Simulation summary

With r²SCAN, we obtain for YMg$_{2}$Ga$_{2}$ (#139) a hyperbolic spectral bandwidth Δ(ħω) of 0.00 eV and an average interband ε₂ between 800 and 2500 nm of 41.
With PBEsol+DMFT, we obtain for copper(II) oxide (CuO) (#131) (uniaxial strain ∥ [100]: -2.4%, transverse dimensions constant) a long-time d-shell moment in the paramagnet (maximum over sites) of 0.833 Bohr magnetons and a largest instantaneous d-shell moment m$_{inst}$ of 0.939 Bohr magnetons.
Calculations on aluminum-site hafnium (HfAl) in orthorhombic perovskite scandium aluminate (sublattice concentration 1/8) with HSE06 yield a length of lattice vector a of 5.315 Å, a unit-cell edge length b of 7.261 Å, a lattice constant c of 4.963 Å, an average distance from the dopant site to its 6 nearest neighbors of 2.066 Å and a relative change in mean atomic volume of 3.530 %.
With r²SCAN+rVV10, we obtain for BaCeAgTe2Se (Cmcm) a mean Ag Bader volume of 22.1 Å^3, a mean Ba Bader volume of 28.1 Å^3, a mean Ce Bader volume of 21.8 Å^3, a mean Te Bader volume of 42.5 Å^3 and a mean Se Bader volume of 31.8 Å^3.
With r²SCAN+rVV10, we obtain for PdPt$_{2}$P$_{6}$ (#58) a computed band gap of 0.00 eV.
With r²SCAN+U, we obtain for BaGdFe2O5 (Pmma) a conduction-band effective mass of 1.20 m₀.
Calculations on RbMn$_{2}$PuI$_{8}$ (#147) with r²SCAN+U yield a distance to the convex hull of 60 meV atom⁻¹ and a density ρ of 4.51 g/cm^3.
Calculations on the (010) surface of Cu2TeSe3 (Cc) (11.4 Å film) with r²SCAN+SOC (remark: doubtful: it includes the strain energy of another functional's geometry) yield a surface energy σ of 0.19 J m-2.
Calculations on the (110) Mg$_{2}$Rh$_{5}$GeB$_{2}$ surface (#127) (terminated by Mg (out of MgRh$_{2}$), with 2 Rh beneath) with r²SCAN yield a work function Φ of 4.28 eV.
Calculations on a sulfur vacancy (VS) in spinel Y$_{2}$MgS$_{4}$ with r²SCAN with HSE06 band edges (remark: further charges may be stable) yield a (2+/+) charge transition level above the VBM of 2.20 eV, a (2+/+) charge transition level below the CBM of 0.58 eV, a (+/0) charge transition level above the VBM of 2.72 eV and a (+/0) charge transition level below the CBM of 0.06 eV.
Calculations on holes in SrGe$_{6}$N$_{8}$ (#44) with HSE06 + spin-orbit coupling yield a Seebeck coefficient (1e+18 cm⁻³ doping, 900 K) of 780 μV K⁻¹, a Seebeck coefficient (1e+19 cm⁻³ doping, 900 K) of 582 μV K⁻¹, a Seebeck coefficient (1e+20 cm⁻³ doping, 900 K) of 384 μV K⁻¹ and a Seebeck coefficient (1e+21 cm⁻³ doping, 900 K) of 188 μV K⁻¹.
With r²SCAN with HSE06 band edges, we obtain for a zinc vacancy (VZn) in SrZnAsF (#129) (growth conditions giving the lowest defect formation energy) a formation energy in the 0 charge state with the Fermi level at the valence band maximum of 1.58 eV, a formation energy in the -1 charge state with the Fermi level at the valence band maximum of 1.62 eV and a formation energy in the -2 charge state with the Fermi level at the valence band maximum of 1.78 eV.
With r²SCAN, we obtain for SrMg$_{3}$Rh$_{2}$ (#191) a real part of the dielectric function at 633 nm of -2.4 and an ε$_{2}$ at 633 nm of 14.
With r²SCAN, we obtain for Rb4Pa3UO12 (Im-3m) a magnetic moment at the U site of 0.91 Bohr magnetons.
Calculations on Fe$_{5}$Rh$_{6}$Ge (#10) with r²SCAN yield a plasma frequency of 3.72 eV, a root-mean-square Fermi velocity of 4.91 ×10⁵ m/s, a figure of merit ρ$_{0λ}$ of 21.1 ×10⁻¹⁶ Ω m², a minimum unscreened plasma frequency of 3.40 eV, a largest principal plasma frequency of 4.10 eV and an electrical resistivity times electron mean free path (ρ·λ) for transport along the best axis of 17.6 ×10⁻¹⁶ Ω m².
With r²SCAN, we obtain for V$_{2}$Ni$_{5}$Rh$_{2}$ (#2) a mean V Bader volume of 9.3 Å^3, a mean Ni Bader volume of 11.3 Å^3 and a mean Rh Bader volume of 15.3 Å^3.
With M06-SX, we obtain for Sc$_{4}$ZrCd$_{5}$ (#123) a density of states N(E) averaged over approximately E$_{F}$ ± 0.2 eV of 0.380 states/eV per atom.
With r²SCAN+rVV10, we obtain for SrSb$_{2}$O$_{4}$ (#12) (T/K = 300) a grain-interior phonon thermal conductivity parallel to a at 100 nm grain size of 0.77 W/(m K), a lattice thermal conductivity along the b axis within a single 100 nm grain of 7.1 W/(m K) and an intragrain lattice thermal conductivity along c for a grain size of 100 nm of 1.4 W/(m K).
With HSE06, we obtain for interstitial O in Al4TiO8 (C2/m) a (2+/+) charge transition level above the VBM of 0.95 eV, a (2+/+) charge transition level below the CBM of 3.22 eV, a (+/0) charge transition level above the VBM of 1.46 eV, a (+/0) charge transition level below the CBM of 2.71 eV, a (0/2-) charge transition level above the VBM of 2.48 eV and a (0/2-) charge transition level below the CBM of 1.70 eV.
With r²SCAN, we obtain for FePd$_{2}$Pt$_{2}$ (#139) a N(E$_{F}$) including spin-orbit coupling of 0.85 per eV per atom.
With HSE06, we obtain for NbRuPt2 (P4/mmm) a computed band gap of 0.00 eV.
Calculations on Co5RhIr4 (P-1) with r²SCAN yield an elastic stiffness C45 of 2.6 GPa, an elastic stiffness C46 of 32.5 GPa and an elastic stiffness C56 of 21.9 GPa.
With r²SCAN, we obtain for SrCuP2O7 (P21/c) an elastic stiffness C44 of 38.3 GPa, an elastic stiffness C55 of 47.7 GPa, an elastic stiffness C66 of 45.8 GPa, an elastic stiffness C15 of -14.7 GPa, an elastic stiffness C25 of -11.9 GPa and an elastic stiffness C35 of -7.5 GPa.
With r²SCAN+U, we obtain for BaLaCoRuO6 (R3) a maximum atomic magnetic moment μ$_{max}$ of 2.58 Bohr magnetons, a saturation magnetic polarisation J$_{s}$ of 0.00 T and a FM stabilisation energy against the most favourable competing order of -29 meV per magnetic atom.